MoNiPd(011) surface in Pmmn, no spin by r²SCAN => E_surf 2.30 J m⁻²
KPaUO6 in Imma by r²SCAN => electron occupation of the 6d subshell per uranium atom 1.6, VBM-referenced center of mass of the occupied U 6d partial DOS -3.05 eV, electron occupation of the 5f subshell per uranium atom 2.4, VBM-referenced center of mass of the occupied U 5f partial DOS -1.80 eV, electron occupation of the 2p subshell per oxygen atom 4.6, VBM-referenced center of mass of the occupied O 2p partial DOS -1.92 eV
YInO3(10-10) grown on Cu2O(110) by r2SCAN+rVV10 with HSE06 band edges => valence-band offset (YInO3 minus Cu2O) -1.59 eV, conduction-band offset (YInO3 minus Cu2O) 0.03 eV
a-Ge47Te23Se30 by r2SCAN with HSE06's shift (remark: a learned potential made the glass) => n(1550 nm) 4.056
ZrNi9Al2 in P4/mmm by r²SCAN => worst-axis ρ0λ 32.2 ×10⁻¹⁶ Ω m², transport spin polarization 8 %
Cd3BeSe4 in P-43m, at 300 K by r2SCAN+rVV10 => κ_lat 5.2 W/m-K, isotopically pure κph 5.3 W/m-K, κL at 100 nm grain size 2.9 W/m-K, lattice contribution to the thermal diffusivity 3.3 mm²/s, isochoric heat capacity per unit volume 1.54 MJ/(m³ K), specific-heat-weighted anharmonic phonon linewidth in percent of frequency 1.3
Pd28B12O in P3m1, no spin by r²SCAN => volumetric mass density 10.31 g/cm^3, E_coh per atom 4.87 eV/atom, DOS(EF) 0.347 per eV per atom
HfTi3As4 in P3m1 by r²SCAN => Hf 5d contribution to N(EF) in states per eV per Hf atom 0.46, Ti 3d contribution to N(EF) in states per eV per Ti atom 0.90, As 4s contribution to N(EF) in states per eV per As atom 0.003, As 4p contribution to N(EF) in states per eV per As atom 0.038
Si5C3Ge2 in I-4m2, -0.8% biaxial strain in the (001) plane by PBEsol => lowest q = 0 optical phonon frequency ν_opt (minus sign if imaginary) 64.91 cm⁻¹
Ti8GeSi7 in P-1 by r2SCAN, at 300 K with vibrations => r2SCAN volume at room temperature including vibrational effects 15.03 Å3/atom
Si3As4 in P-43m by r²SCAN (remark: signs depend on the cell's orientation) => EO coefficient r41 -3.74 pm/V
K2Cd(N3)4 in C2/m by GW (G0W0@r2SCAN) => calculated Eg 6.02 eV